Computed values

[DFT-r2SCAN] Ru on BP(001): interfacial energy = 1.25 J m-2
[DFT-r2SCAN] AlAs(110) contacted by ZrSi: interfacial energy = 0.0679 J m-2
[DFT-r2SCAN] PdSi on Si(110), with segregated Ge: interfacial energy = 0.98 J m-2
[DFT-r2SCAN] Os on AlGaN2(000-1): interfacial energy = 2.87 J m-2